Calculated properties

[r²SCAN+U] Ge2 O13 Rb3 U3 (space group P-62c, #190): formation energy from the elements = -2.8 eV per atom
[r2SCAN] MgInO2 (space group Cmmm): formation energy from the elements = -2.2 eV per atom
[r2SCAN] Cu1 Hf2 Pd1 (space group P4/mmm, #123): formation energy from the elements = -0.4 eV per atom
[rev-vdW-DF2] tetragonal AgInSe2: formation energy from the elements = -0.4 eV per atom; vs experiment: formation enthalpy -241.8 kJ/mol
[r2SCAN] Ag2 Cd1 Cl6 Ge1 (space group R3, #146): formation energy from the elements = -0.9 eV per atom
[r²SCAN+U] Cr1 Mg30 O32 Y1 (space group P4/mmm, #123): formation energy from the elements = -3.0 eV per atom
[r²SCAN+rVV10] Co1 H1 S2 (space group P21/m, #11): formation energy from the elements = -0.4 eV per atom
[r²SCAN+rVV10] Ba1 Se6 Ta3 (space group P-62m, #189): formation energy from the elements = -1.2 eV per atom
[PET-OMAD-S (machine-learned potential)] Ca1 Cd1 S3 Zn1 (space group Cm, #8): formation energy from the elements = -1.1 eV per atom
[LDA] NiIn2AlO6 (space group R3) (remark: doubtful: it includes the strain energy of another functional's geometry): formation energy from the elements = -2.0 eV per atom
[r2SCAN] Zr6Ta6F (space group Fd-3m), no spin: formation energy from the elements = -0.3 eV per atom
[r2SCAN] Pd2 Sc1 Sn2 (space group Pmmn, #59): formation energy from the elements = -0.7 eV per atom
[r²SCAN+rVV10] In7 Ni9 Rb2 (space group P-3m1, #164): formation energy from the elements = -0.1 eV per atom
[WC] Se4 Sr1 Y2 (space group Fd-3m, #227) (remark: doubtful: it includes the strain energy of another functional's geometry): formation energy from the elements = -2.0 eV per atom
[r²SCAN+U] Ge2 O7 Pu1 Yb1 (space group C2, #5): formation energy from the elements = -2.7 eV per atom
[r²SCAN+rVV10] As6 Ge3 S1 (space group C2/m, #12): formation energy from the elements = -0.1 eV per atom
[r2SCAN] Ca1 O3 Pd1 (space group Imma, #74): formation energy from the elements = -1.6 eV per atom
[r²SCAN+rVV10] Bi3 O1 Sr6 (space group Cmc21, #36): formation energy from the elements = -1.4 eV per atom
[B3LYP] Ge1 H3 N2 Na1 O3 Rb4 (space group P-1, #2): formation energy from the elements = -1.0 eV per atom
[PBEsol] F6 Mg1 Pb1 (space group Fm-3m, #225): formation energy from the elements = -2.5 eV per atom
[r²SCAN+D3(BJ)] As2 S1 Se2 (space group C2/m, #12): formation energy from the elements = -0.1 eV per atom
[r2SCAN] Ir2 La1 Rh1 (space group R-3m, #166): formation energy from the elements = -0.6 eV per atom
[r2SCAN] Co2 Cu1 Ni3 (space group P-3m1, #164): formation energy from the elements = 0.1 eV per atom
[r2SCAN] Pd1 Pt1 Si2 (space group P4mm, #99): formation energy from the elements = -0.5 eV per atom
[r2SCAN] N2 Sc2 Ti1 (space group Immm, #71): formation energy from the elements = -1.6 eV per atom
[r2SCAN] Hf3TiRu2 (space group P4/mmm): formation energy from the elements = -0.5 eV per atom
[r²SCAN+rVV10] Sn3S2SeTe3 (space group R3): formation energy from the elements = -0.3 eV per atom
[PBEsol] Ga1 Mg1 Ta1 Zn1 (space group I-4m2, #119): formation energy from the elements = 0.1 eV per atom
[r2SCAN] Ho5In3 (space group I4/mcm): formation energy from the elements = -0.5 eV per atom
[HSE06] Ga4N2PAs (space group Cm) (remark: doubtful: it includes the strain energy of another functional's geometry): formation energy from the elements = -0.2 eV per atom
[r2SCAN] Al1 Ir1 O6 Sr1 (space group P312, #149): formation energy from the elements = -1.9 eV per atom
[PET-OMAD-S (machine-learned potential)] Na2 S3 Sb2 Se1 (space group R-3m, #166) (remark: doubtful: the cell's symmetry or starting geometry may have kept it from a lower structure): formation energy from the elements = -0.7 eV per atom